Computed values

PdAuF4 (C2/c), (001) surface, ending in half a plane of Au over F | DFT (r2SCAN) | tensile surface stress averaged over directions: 0.8 N/m
pyrite FeS2(110) surface, S termination above Fe2S2 | DFT (r2SCAN) | tensile surface stress averaged over directions: 0.1 N/m